Tl4PoSe4 [C2/m] | r²SCAN+rVV10 shifted to the HSE06 gap | calculated onset above band gap: 0.88 eV | onset of direct absorption at 10 per μm: 1.64 eV | direct absorption at 589 nm: 30 per μm | efficiency of an ideal solar cell 0.5 μm thick by direct absorption: 4.3 %
monoclinic Tl3Bi2NpTe6 [C2/m] | r²SCAN+rVV10 shifted to the HSE06 gap | calculated onset above band gap: 0.40 eV | onset of direct absorption at 10 per μm: 1.80 eV | direct absorption at 589 nm: 31 per μm | efficiency of an ideal solar cell 0.5 μm thick by direct absorption: 21.5 %
Ba2Cd2O2TeSe [P3m1] | r²SCAN shifted to the HSE06 gap + spin-orbit coupling | calculated onset above band gap: 1.14 eV | onset of direct absorption at 10 per μm: 3.29 eV | direct absorption at 589 nm: 0.37 per μm | efficiency of an ideal solar cell 0.5 μm thick by direct absorption: 10.6 %
Ru2O2F3 [C2/c] | r²SCAN shifted to the HSE06 gap | calculated onset above band gap: 0.09 eV | onset of direct absorption at 10 per μm: 1.18 eV | direct absorption at 589 nm: 28 per μm | efficiency of an ideal solar cell 0.5 μm thick by direct absorption: 30.0 %
BaPb2S3 [Immm] | r²SCAN+rVV10 shifted to the HSE06 gap | calculated onset above band gap: 0.11 eV | onset of direct absorption at 10 per μm: 2.40 eV | direct absorption at 589 nm: 0.00 per μm | efficiency of an ideal solar cell 0.5 μm thick by direct absorption: 16.2 %
Cs2EuH4 [I4/mmm] | r²SCAN+rVV10 shifted to the HSE06 gap | calculated onset above band gap: 0.00 eV | onset of direct absorption at 10 per μm: 2.15 eV | direct absorption at 589 nm: 8.8 per μm | efficiency of an ideal solar cell 0.5 μm thick by direct absorption: 21.5 %
monoclinic RbAmPS4 [P2_1/m] | r²SCAN+rVV10 shifted to the HSE06 gap | calculated onset above band gap: 0.24 eV | onset of direct absorption at 10 per μm: 2.20 eV | direct absorption at 589 nm: 5.3 per μm | efficiency of an ideal solar cell 0.5 μm thick by direct absorption: 24.6 %
Cs2AuBr4 [P4/mmm] | r²SCAN+rVV10 shifted to the HSE06 gap | calculated onset above band gap: 0.05 eV | onset of direct absorption at 10 per μm: 1.45 eV | direct absorption at 589 nm: 0.00 per μm | efficiency of an ideal solar cell 0.5 μm thick by direct absorption: 11.9 %
Sr2PuBr6 [C2/m] | r²SCAN+rVV10 shifted to the HSE06 gap | calculated onset above band gap: 0.04 eV | direct absorption at 589 nm: 10 per μm | efficiency of an ideal solar cell 0.5 μm thick by direct absorption: 31.4 %
tetragonal Ra2Ca2Sb2O [I4/mmm] | r²SCAN+rVV10 shifted to the HSE06 gap | calculated onset above band gap: 0.02 eV | onset of direct absorption at 10 per μm: 2.56 eV | direct absorption at 589 nm: 5.9 per μm | efficiency of an ideal solar cell 0.5 μm thick by direct absorption: 30.0 %
monoclinic Cs2PbCd2Se4 [C2/m] | r²SCAN+rVV10 shifted to the HSE06 gap | calculated onset above band gap: 0.50 eV | onset of direct absorption at 10 per μm: 3.26 eV | direct absorption at 589 nm: 0.00 per μm | efficiency of an ideal solar cell 0.5 μm thick by direct absorption: 6.2 %
monoclinic Ca2ZrWO6 [P2_1/c] | r²SCAN+U shifted to the HSE06 gap | calculated onset above band gap: 0.25 eV | onset of direct absorption at 10 per μm: 2.92 eV | direct absorption at 589 nm: 0.50 per μm | efficiency of an ideal solar cell 0.5 μm thick by direct absorption: 21.5 %
triclinic Ca2LaCu2GaO7 [P1] | r²SCAN shifted to the HSE06 gap | calculated onset above band gap: 0.68 eV | onset of direct absorption at 10 per μm: 3.42 eV | direct absorption at 589 nm: 0.00 per μm | efficiency of an ideal solar cell 0.5 μm thick by direct absorption: 2.9 %
trigonal Ba2CaPo3 [P-3m1] | r²SCAN shifted to the HSE06 gap + spin-orbit coupling | calculated onset above band gap: 0.59 eV | onset of direct absorption at 10 per μm: 2.13 eV | direct absorption at 589 nm: 9.7 per μm | efficiency of an ideal solar cell 0.5 μm thick by direct absorption: 15.9 %
tetragonal K2NaSbSe4 [I-42m] | r²SCAN+rVV10 shifted to the HSE06 gap | calculated onset above band gap: 0.56 eV | onset of direct absorption at 10 per μm: 3.04 eV | direct absorption at 589 nm: 0.00 per μm | efficiency of an ideal solar cell 0.5 μm thick by direct absorption: 7.0 %
trigonal ordered Hf0.5Ti0.5Cl3 [P-31c] | r²SCAN+U+rVV10 shifted to the HSE06 gap | calculated onset above band gap: 0.06 eV | onset of direct absorption at 10 per μm: 2.47 eV | direct absorption at 589 nm: 2.1 per μm | efficiency of an ideal solar cell 0.5 μm thick by direct absorption: 16.0 %
orthorhombic Y3RuO7 [C222_1] | r²SCAN shifted to the HSE06 gap | calculated onset above band gap: 0.26 eV | onset of direct absorption at 10 per μm: 3.00 eV | direct absorption at 589 nm: 0.00 per μm | efficiency of an ideal solar cell 0.5 μm thick by direct absorption: 10.6 %
CaMg14TiO16 [Pmmm] | r²SCAN+U shifted to the HSE06 gap | calculated onset above band gap: 2.41 eV | onset of direct absorption at 10 per μm: 4.20 eV | direct absorption at 589 nm: 0.024 per μm | efficiency of an ideal solar cell 0.5 μm thick by direct absorption: 0.7 %
triclinic BaAg2TiSe3S [P1] | r²SCAN+rVV10 shifted to the HSE06 gap | calculated onset above band gap: 0.02 eV | onset of direct absorption at 10 per μm: 2.26 eV | direct absorption at 589 nm: 5.9 per μm | efficiency of an ideal solar cell 0.5 μm thick by direct absorption: 32.1 %
C10H16Cl2N2O4 [P21/c] | r²SCAN+rVV10 shifted to the HSE06 gap | calculated onset above band gap: 0.79 eV | onset of direct absorption at 10 per μm: 3.46 eV | direct absorption at 589 nm: 0.00 per μm | efficiency of an ideal solar cell 0.5 μm thick by direct absorption: 2.7 %
monoclinic BaBiAuSe3 [P2_1/m] | r²SCAN+rVV10 shifted to the HSE06 gap | calculated onset above band gap: 0.15 eV | onset of direct absorption at 10 per μm: 2.75 eV | direct absorption at 589 nm: 4.6 per μm | efficiency of an ideal solar cell 0.5 μm thick by direct absorption: 24.9 %
orthorhombic Li2AgSnF8 [Cmmm] | r²SCAN shifted to the HSE06 gap | calculated onset above band gap: 0.02 eV | onset of direct absorption at 10 per μm: 3.08 eV | direct absorption at 589 nm: 0.00 per μm | efficiency of an ideal solar cell 0.5 μm thick by direct absorption: 1.5 %
rhombohedral Bi2NiPtO6 [R3] | r²SCAN+U shifted to the HSE06 gap | calculated onset above band gap: 0.19 eV | onset of direct absorption at 10 per μm: 3.20 eV | direct absorption at 589 nm: 0.00 per μm | efficiency of an ideal solar cell 0.5 μm thick by direct absorption: 9.0 %
monoclinic Ca2MnSbO6 [P2_1/m] | r²SCAN+U shifted to the HSE06 gap | calculated onset above band gap: 0.30 eV | onset of direct absorption at 10 per μm: 3.38 eV | direct absorption at 589 nm: 0.00 per μm | efficiency of an ideal solar cell 0.5 μm thick by direct absorption: 8.6 %
monoclinic Rb2USnS4 [P2/m] | r²SCAN+rVV10 shifted to the HSE06 gap | calculated onset above band gap: 0.45 eV | onset of direct absorption at 10 per μm: 2.57 eV | direct absorption at 589 nm: 0.34 per μm | efficiency of an ideal solar cell 0.5 μm thick by direct absorption: 14.7 %
monoclinic K2CaHfSe4 [P2/m] | r²SCAN+rVV10 shifted to the HSE06 gap | calculated onset above band gap: 0.23 eV | onset of direct absorption at 10 per μm: 3.24 eV | direct absorption at 589 nm: 1.9 per μm | efficiency of an ideal solar cell 0.5 μm thick by direct absorption: 19.9 %
C12H13CuN3O6 [P-1] | r²SCAN+rVV10 shifted to the HSE06 gap | calculated onset above band gap: 0.19 eV | onset of direct absorption at 10 per μm: 2.61 eV | direct absorption at 589 nm: 0.00 per μm | efficiency of an ideal solar cell 0.5 μm thick by direct absorption: 9.8 %
monoclinic Na3Y2TiTe6 [C2/m] | r²SCAN+rVV10 shifted to the HSE06 gap | calculated onset above band gap: 0.48 eV | onset of direct absorption at 10 per μm: 2.78 eV | direct absorption at 589 nm: 1.1 per μm | efficiency of an ideal solar cell 0.5 μm thick by direct absorption: 15.0 %
orthorhombic Ba3GeTe4 [Pmn2_1] | r²SCAN+rVV10 shifted to the HSE06 gap | calculated onset above band gap: 0.24 eV | onset of direct absorption at 10 per μm: 2.91 eV | direct absorption at 589 nm: 0.00 per μm | efficiency of an ideal solar cell 0.5 μm thick by direct absorption: 11.0 %
orthorhombic Sr3CrN4 [Pbca] | r²SCAN shifted to the HSE06 gap | calculated onset above band gap: 0.14 eV | onset of direct absorption at 10 per μm: 2.87 eV | direct absorption at 589 nm: 0.00 per μm | efficiency of an ideal solar cell 0.5 μm thick by direct absorption: 9.3 %
monoclinic Ag2NiGaF8 [P2/m] | r²SCAN+U shifted to the HSE06 gap | calculated onset above band gap: 0.18 eV | onset of direct absorption at 10 per μm: 0.75 eV | direct absorption at 589 nm: 0.44 per μm
rhombohedral Tl8NpS6 [R-3] | r²SCAN+rVV10 shifted to the HSE06 gap | calculated onset above band gap: 0.21 eV | onset of direct absorption at 10 per μm: 2.48 eV | direct absorption at 589 nm: 2.7 per μm | efficiency of an ideal solar cell 0.5 μm thick by direct absorption: 21.0 %